Calculated properties

Ag2Mn3F12 (C2)
functional: DFT (PBE)
volume of the conventional unit cell (34 atoms): 493.7 Å³
volume per atom: 14.52 Å³